Computed values

| Formula | Symmetry | Case | Theory | Computed band gap [eV] |
|---|---|---|---|---|
| Ti₆Si₂BC | C2/m | +1% equibiaxial strain in (001) | DFT (r2SCAN) | 0.00 |